Simulation summary

We ran PBEsol on HfNbTi2C4 (Pmm2) and found that its lowest optical-branch frequency at the BZ center (negative for an imaginary mode) is 170.1 1/cm, its e-ph coupling constant is 0.413 and its 300 K electron mean free path is 8.012 nm.

When Pb₄CdSTe₄ (R3m, #160) (+2.4% [112̄0]/[11̄00] shear strain) is calculated with r²SCAN, the lowest optical-branch frequency at the BZ center (negative for an imaginary mode) is 24.96 1/cm.

When Hf₃O (R3̄c, #167) is calculated with HISS, the lowest optical-branch frequency at the BZ center (negative for an imaginary mode) is 101.6 1/cm.

When Nb₃Au₂ (I4/mmm, #139) (+1.5% [100] uniaxial strain) is calculated with HSE06, the lowest optical-branch frequency at the BZ center (negative for an imaginary mode) is 94.27 1/cm.

When CaScZn₄ (Pmmm, #47) (under biaxial strain of -2% in the (001) plane) is calculated with HSE06, the lowest optical-branch frequency at the BZ center (negative for an imaginary mode) is 92.18 1/cm.

When ZnGa₂SiP₄ (I4̄2m, #121) is calculated with r²SCAN, the lowest optical-branch frequency at the BZ center (negative for an imaginary mode) is 109.3 1/cm.

When LaRu2Sb2 (I4/mmm) is calculated with PET-OMat-S (machine-learned potential), the lowest optical-branch frequency at the BZ center (negative for an imaginary mode) is 85.23 1/cm.

We ran HSE06 on Y2SbO2 (I4/mmm) and found that its lowest optical-branch frequency at the BZ center (negative for an imaginary mode) is 67.28 1/cm.

We ran PBEsol on vacancy-ordered double perovskite Rb2SnCl6 (Fm-3m) and found that its lowest optical-branch frequency at the BZ center (negative for an imaginary mode) is 18.03 1/cm, its average ε_∞ is 2.962, its n_avg (long-wavelength limit, mean over directions) is 1.721 and its optical anisotropy Δn (n_e − n_o) is 0.000. In the lab, it shows a refractive index of 1.658 (at 589 nm).

We ran PET-OMat-S (machine-learned potential) on indium(I) sulfide (Cmcm, #63) (under biaxial strain of -3% in the (001) plane) and found that its lowest optical-branch frequency at the BZ center (negative for an imaginary mode) is -26.79 1/cm.

We ran r²SCAN on full-Heusler MnCo₂Ge (-0.8% [111] uniaxial strain) and found that its lowest optical-branch frequency at the BZ center (negative for an imaginary mode) is 221.6 1/cm.

We ran MACE-MPA-0 (machine-learned potential) on WMoSiGe3 (Cm) (+0.5% uniaxial strain along [100]) and found that its lowest optical-branch frequency at the BZ center (negative for an imaginary mode) is 121.8 1/cm.

When Pb3Ge5 (Amm2) is calculated with LDA, the lowest optical-branch frequency at the BZ center (negative for an imaginary mode) is 29.18 1/cm.

We ran PBEsol on Mg2CdO3 (P-6m2) and found that its lowest optical-branch frequency at the BZ center (negative for an imaginary mode) is 72.45 1/cm.

We ran HSE06 on In₄AlPAs₄ (R3m, #160) (-3% [112̄0] uniaxial strain) and found that its lowest optical-branch frequency at the BZ center (negative for an imaginary mode) is 35.06 1/cm.

When Cu₂InGaS₄ (I4̄2m, #121) is calculated with PET-OMat-S (machine-learned potential), the lowest optical-branch frequency at the BZ center (negative for an imaginary mode) is 70.32 1/cm, the mean phonon thermal conductivity κ_ph at a temperature of 300 K is 7.073 W m-1 K-1, the lattice contribution to the thermal conductivity normal to the c axis at room temperature is 7.480 W m-1 K-1, the κ_L,c(300 K) is 6.260 W m-1 K-1 and the average lattice thermal conductivity of the isotopically pure crystal at room temperature is 7.111 W m-1 K-1.

When TaRhRu (P6₃/mmc, #194) is calculated with r²SCAN, the lowest optical-branch frequency at the BZ center (negative for an imaginary mode) is 70.48 1/cm.

When Ni₂AuAg (Fm3̄m, #225) (fixed Ni₂AuSn cell) is calculated with LDA, the lowest optical-branch frequency at the BZ center (negative for an imaginary mode) is 126.6 1/cm.

When Ga5As4Sb (Imm2) is calculated with r²SCAN, the lowest optical-branch frequency at the BZ center (negative for an imaginary mode) is 57.73 1/cm, the mean phonon thermal conductivity κ_ph at a temperature of 300 K is 23.99 W m-1 K-1 and the average lattice thermal conductivity of the isotopically pure crystal at room temperature is 24.45 W m-1 K-1.

We ran HSE06 on ordered Zn₀.₅Hg₀.₅S (P3m1, #156) (fixed ZnHgSe₂ cell) and found that its lowest optical-branch frequency at the BZ center (negative for an imaginary mode) is 28.80 1/cm.

When AuSbS₂ (Pnma, #62) is calculated with HSE06+D3(BJ), the lowest optical-branch frequency at the BZ center (negative for an imaginary mode) is -29.90 1/cm.

We ran rVV10 on tritin tetroxide (P2₁/c, #14) (under biaxial strain of +3.6% in the (100) plane) and found that its lowest optical-branch frequency at the BZ center (negative for an imaginary mode) is 70.18 1/cm.

When CoBiS (Pmn21) (+0.75% biaxial strain in the (010) plane) is calculated with PBEsol, the lowest optical-branch frequency at the BZ center (negative for an imaginary mode) is 83.90 1/cm.

We ran PBE0 on LiSb3O4Cl2 (Amm2) (+3% biaxial strain in the (100) plane, other dimensions held) and found that its lowest optical-branch frequency at the BZ center (negative for an imaginary mode) is 39.74 1/cm.